formula & symmetry & case & theory & remark & result & experiment \\
\hline
Ag1 In4 & No. 87 & - & r2SCAN & - & second-order elastic constant C$_{11}$ 53.5 GPa; second-order elastic constant C$_{12}$ 44.3 GPa; second-order elastic constant C$_{13}$ 48.7 GPa; second-order elastic constant C$_{33}$ 47.1 GPa; second-order elastic constant C$_{44}$ 3.0 GPa; second-order elastic constant C$_{66}$ 1.7 GPa & - \\
Ag2 Na1 S4 Sb1 & No. 121 & - & r2SCAN+rVV10 shifted to the HSE06 gap & - & zero-frequency electronic refractive index 2.43; ion-clamped dielectric constant 5.91; refractive index at 589 nm 2.81; birefringence in the long-wavelength limit 0.004; birefringence value (Δn) at λ = 589 nm 0.003; threshold energy for direct absorption of 1 per micrometer 1.91 eV & - \\
In2 Se3 & No. 109 & at 300 kelvin & r2SCAN+rVV10 & - & frequency at 50% cumulative lattice thermal conductivity for 100 nm grains 28 cm^-1; frequency at 90% cumulative lattice thermal conductivity for 100 nm grains 116 cm^-1 & - \\
Ga8 Ru1 U2 & No. 123 & - & r2SCAN & - & n(U 6d) per atom summed over filled states 3.2; centre of gravity of the occupied U 6d states with respect to the Fermi energy -3.06 eV; n(U 5f) per atom summed over filled states 2.9; centre of gravity of the occupied U 5f states with respect to the Fermi energy -0.83 eV; n(Ru 4d) per atom summed over filled states 7.5; centre of gravity of the occupied Ru 4d states with respect to the Fermi energy -2.35 eV & - \\
Be3 Mn4 O12 Se1 Si3 & No. 218 & - & HSE06 & - & ion-clamped dielectric constant 3.05; optical refractive index 1.75; optical anisotropy Δn 0.000; sub-gap reflectivity R 0.074; electronic part of the polarisability (α$_{el}$) 28.2 Å³ per formula unit & - \\
La3 O16 V4 Y1 & No. 21 & - & r2SCAN shifted to the HSE06 gap & - & threshold energy for direct absorption of 1 per micrometer 4.84 eV; calculated E$_{onset}$ − E$_{g}$ 0.28 eV; threshold energy for direct absorption of 10 per micrometer 5.21 eV; 589 nm absorption coefficient due to k-conserving transitions 0.00 per μm; ideal solar cell efficiency for a 0.5 μm thick absorber with direct absorption only 0.0 % & - \\
Cu(001) on Ta2C(0001) (anti-CdI2 structure) & - & - & r2SCAN+rVV10 & - & W$_{sep}$ 4.29 J/m2; work of adhesion (limited to the metal's work of cohesion) 4.04 J/m2; Young–Dupré contact angle 0 degrees; interfacial distance 2.09 Å & - \\
Ag1 Au4 Ba2 Ga3 & No. 115 & - & r2SCAN & - & density of electronic states at ε$_{F}$ 0.48 per eV per atom & - \\
Ca4 Ir1 O6 & No. 167 & - & r2SCAN & - & calculated HOMO-LUMO gap 0.000 eV & - \\
Pb3 Sc5 & No. 193 & - & r2SCAN & - & d$_{NN}$(Sc–Pb) 2.91 Å & - \\
CrB-type NbB & - & neutral vacant Nb site (Va$_{Nb}$), μ_Nb at the Nb-rich limit & r2SCAN & - & formation energy E$_{f}$ 4.9 eV & - \\
Co1 P1 Pd1 & No. 129 & - & r2SCAN & - & electron–phonon mass-enhancement parameter λ 0.13; percentage of the electron-phonon coupling constant λ from the three lowest branches 32 %; T$_{c}$ 0.00 K; superconducting critical temperature T$_{c}$ (anisotropic calculation) 0.00 K; Sommerfeld constant γ including the electron-phonon factor (1 + λ) 1.8 mJ/(K² mol of formula units); spin-summed Fermi-level DOS 0.22 per eV per atom & - \\
β-KrF$_{2}$ & No. 136 & under an applied pressure of 2 GPa & HSE06+BSE & - & exciton binding energy (lowest direct state) 3.904 eV & - \\
YAlSi2 & P-3m1 & - & r2SCAN & - & shear modulus 41.1 GPa; elastic modulus (E) 106 GPa; negative ratio of transverse to axial strain 0.29; D$_{calc}$ 3.63 g/cc; bulk modulus of elasticity 84.0 GPa; A^U 0.62 & - \\
Al2 Ca3 Ge2 & No. 71 & (001) slab & r2SCAN & - & work function 2.1 eV & - \\
Fe1 Nb2 Ni3 & No. 194 & neutral vacant Nb site (Va$_{Nb}$), μ_Nb at the Nb-rich limit & r2SCAN & - & unrelaxed defect formation energy 2.62 eV; change in net magnetic moment -1.1 μ_B & - \\
Cl4 Mn1 V1 & No. 74 & - & HSE06 & - & largest sphere-integrated Mn moment magnitude 4.51 μ_B; largest sphere-integrated V moment magnitude 2.50 μ_B & - \\
Li2PbVCl6 & R3 & - & r2SCAN+U & - & heat of formation -1.7 eV per atom & - \\
CaFeP2O7 & P21/c & - & r2SCAN+U & - & d$_{NN}$(P–O) 1.51 Å; d$_{NN}$(Fe–O) 2.08 Å; d$_{NN}$(Ca–O) 2.30 Å & - \\
SrCa3Ni2 & C2/m & - & r2SCAN+rVV10 & - & shear modulus 13.5 GPa; elastic modulus (E) 33.4 GPa; negative ratio of transverse to axial strain 0.24; D$_{calc}$ 2.96 g/cc; bulk modulus of elasticity 20.8 GPa; A^U 0.74 & - \\
C2 Na2 Pd1 & No. 164 & n-type carriers & HSE06 + spin-orbit coupling & - & Seebeck coefficient (1e+18 cm⁻³ doping, 300 K) -432 μV K⁻¹; Seebeck coefficient (1e+19 cm⁻³ doping, 300 K) -239 μV K⁻¹; Seebeck coefficient (1e+20 cm⁻³ doping, 300 K) -84 μV K⁻¹; Seebeck coefficient (1e+21 cm⁻³ doping, 300 K) -21 μV K⁻¹ & - \\
La1 Mo1 N3 & No. 6 & - & r2SCAN & - & electron effective mass 0.46 m_0 & - \\
C2 S2 Si3 & No. 115 & temperature: 300 & r2SCAN+D4 & - & c-axis lattice thermal conductivity at 300 K from the Boltzmann transport equation with r2SCAN 6.47 W m⁻¹ K⁻¹ & - \\
cubic Laves phase TiCo$_{2}$ & - & - & r2SCAN & - & unit cell dimension a 6.578 Å; D$_{calc}$ 7.735 g/cc; mean nearest-neighbor separation 2.460 Å; minimum distance from Ti to its nearest neighbors 2.727 Å; distance from titanium to the furthest atom in its first coordination sphere 2.848 Å & a = 6.706 Å (TiCo2(c), cubic) \\
Al2 Ni1 Pd2 Zn1 & No. 26 & - & r2SCAN & - & heat of formation -0.7 eV per atom & - \\
Ge2 Ni1 Tm1 & No. 63 & - & r2SCAN & - & maximum ρλ over the transport axes 24.0 ×10⁻¹⁶ Ω m² & - \\
Co6 Fe1 Ge3 & No. 11 & - & r2SCAN & - & volume magnetization μ$_{0M}$ 1.16 T; P(E$_{F}$) -12 % & - \\
P63/mmc Be(0001) on P63mc AlN(10-10) & - & - & r2SCAN+rVV10 with HSE06 band edges & this method failed a lab check: a barrier's change between two metals on one substrate & Schottky barrier to the conduction band 3.04 eV; Schottky barrier to the valence band 2.61 eV & - \\
Fe1 Rh1 Si2 Sr2 & No. 115 & - & GAM & - & calculated electronic band gap 0.0 eV & - \\
Al1 Ni6 Sn1 & No. 123 & - & r2SCAN & metallic, and in good metals electrons carry most of the heat & ratio of bulk modulus to shear modulus 2.09; longitudinal acoustic velocity 5.99 km/s; shear wave velocity 3.24 km/s; v$_{m}$ 3.61 km/s; Debye temperature θ$_{D}$ 473 K; minimal lattice thermal conductivity (k$_{min}$) 1.3 W m⁻¹ K⁻¹ & - \\
C38-type MnAlGe & - & (110)-plane biaxial strain: -1% & MACE-MPA-0 (machine-learned potential) & - & strain energy E$_{s}$ 2.224 meV per atom; mean in-plane stress (negative in compression) -2.468 GPa & - \\
Al2 Cu2 Ti1 & No. 139 & - & LDA+SOC & - & calculated electronic band gap 0.0 eV & - \\